DFT results

DFT-r2SCAN gives Cu6LaSi2 (P4/mmm) a G of 60.2 GPa, an elastic modulus of 156 GPa, a transverse contraction ratio of 0.29, a mass density of 7.28 g/cm^3, a modulus of hydrostatic compression of 124 GPa and an AU of 0.70. DFT-r2SCAN predicts that SnInPd (F-43m) has a G of 29.6 GPa, an elastic modulus of 79.8 GPa, a transverse contraction ratio of 0.35, a mass density of 8.52 g/cm^3, a modulus of hydrostatic compression of 88.8 GPa and an AU of 0.03. DFT-r2SCAN gives Pd2TmSi (Pnma) a G of 55.8 GPa, an elastic modulus of 148 GPa, a transverse contraction ratio of 0.33, a mass density of 9.99 g/cm^3, a modulus of hydrostatic compression of 142 GPa and an AU of 0.17. DFT-r2SCAN predicts that corundum-type Ta2Mg4O9 has a G of 85.9 GPa, an elastic modulus of 219 GPa, a transverse contraction ratio of 0.28, a mass density of 6.20 g/cm^3, a modulus of hydrostatic compression of 163 GPa and an AU of 0.23. DFT-r2SCAN predicts that Mg(NO3)3 (Cc) has a G of 5.4 GPa, an elastic modulus of 13.5 GPa, a transverse contraction ratio of 0.24, a mass density of 2.00 g/cm^3, a modulus of hydrostatic compression of 7.3 GPa and an AU of 7.2. r2SCAN+U gives Cr2Nb2O11 (R-3m) a G of 31 GPa and an elastic modulus of 74 GPa. DFT-r2SCAN gives BiGaPd2Zr2 (I-42d) a G of 53.3 GPa, an elastic modulus of 140 GPa, a transverse contraction ratio of 0.31, a mass density of 8.85 g/cm^3, a modulus of hydrostatic compression of 122 GPa and an AU of 0.18. DFT-r2SCAN predicts that Co2TiB4 (Immm) has a G of 204 GPa, an elastic modulus of 495 GPa, a transverse contraction ratio of 0.21, a mass density of 6.18 g/cm^3, a modulus of hydrostatic compression of 285 GPa and an AU of 0.13. r2SCAN+rVV10 predicts that La4InSb2 (I-42d) has a G of 27.5 GPa, an elastic modulus of 70.3 GPa, a transverse contraction ratio of 0.28, a mass density of 6.59 g/cm^3, a modulus of hydrostatic compression of 52.7 GPa and an AU of 0.29. DFT-r2SCAN gives ZnCuRu2Y4 (R-3m) a G of 36.6 GPa, an elastic modulus of 97.3 GPa, a transverse contraction ratio of 0.33, a mass density of 6.97 g/cm^3, a modulus of hydrostatic compression of 95.1 GPa and an AU of 0.02. r2SCAN+rVV10 gives AgBiTeSe (R3m) a G of 22 GPa and an elastic modulus of 58 GPa. DFT-r2SCAN predicts that CuHgO2 (P21/c) has a G of 28 GPa and an elastic modulus of 76 GPa. DFT-r2SCAN gives GaIrZr2 (P21/m) a G of 55.5 GPa, an elastic modulus of 147 GPa, a transverse contraction ratio of 0.33, a mass density of 9.65 g/cm^3, a modulus of hydrostatic compression of 137 GPa and an AU of 2.1. DFT-r2SCAN predicts that AlNiHf (P-62m) has a G of 80 GPa and an elastic modulus of 205 GPa. DFT-r2SCAN gives gallium(III) phosphate (GaPO4) (I-4) a G of 20.1 GPa, an elastic modulus of 48.0 GPa, a transverse contraction ratio of 0.20, a mass density of 3.07 g/cm^3, a modulus of hydrostatic compression of 24.8 GPa and an AU of 0.88. Measurements on GaPO4 (trigonal, P3121) find a density of 3.567 g/cm³. DFT-r2SCAN gives Sn2AgCaS4 (P2/m) a G of 28.1 GPa, an elastic modulus of 73.3 GPa, a transverse contraction ratio of 0.31, a mass density of 4.75 g/cm^3, a modulus of hydrostatic compression of 62.6 GPa and an AU of 0.46. DFT-r2SCAN gives ZnAu (P31m) a G of 36 GPa and an elastic modulus of 98 GPa. DFT-r2SCAN gives TaRhGe (Pnma) a G of 101 GPa, an elastic modulus of 266 GPa, a transverse contraction ratio of 0.31, a mass density of 13 g/cm^3, a modulus of hydrostatic compression of 236 GPa and an AU of 0.33. DFT-r2SCAN predicts that CuTbSi2 (Cmcm) has a G of 72 GPa and an elastic modulus of 179 GPa. DFT-r2SCAN gives Mn4CuNaTe6 (Cm) a G of 6 GPa and an elastic modulus of 18 GPa. DFT-r2SCAN predicts that Sn3Ir2NiScLa2 (Amm2) has a G of 38.7 GPa, an elastic modulus of 103 GPa, a transverse contraction ratio of 0.33, a mass density of 9.63 g/cm^3, a modulus of hydrostatic compression of 104 GPa and an AU of 1.7. r2SCAN+rVV10 gives NbSi (Pnma) a G of 105 GPa and an elastic modulus of 268 GPa. DFT-PBEsol gives Sr(SCN)2 (C2/c) a G of 14 GPa and an elastic modulus of 37 GPa. r2SCAN+rVV10 gives ZnMg3O4 (I4/mmm) a G of 121 GPa and an elastic modulus of 295 GPa.